DFT results

[HSE06] La2SiO5 (P21/c), Si 2p3/2 core level: VBM-referenced binding energy (BE) = 98.02 eV
[HSE06] monoclinic magnesium tungstate, inner-shell 2p3/2 electrons of Mg atoms: VBM-referenced binding energy (BE) = 46.78 eV
[r2SCAN] Ca3SiO (Pnma), Ca 2p core level, reference: calcium, in space group 225: VBM-referenced binding energy (BE) = 345.85 eV, chemical shift of the core level = -0.35 eV, initial-state core-level shift = -1.20 eV, screening contribution to the core-level shift = 0.85 eV
[r2SCAN] silicon carbide (SiC) (P6₃mc), inner-shell 1s electrons of C atoms, reference: graphite, in space group 194: VBM-referenced binding energy (BE) = 281.58 eV, chemical shift of the core level = -2.82 eV, initial-state core-level shift = -2.68 eV, screening contribution to the core-level shift = -0.14 eV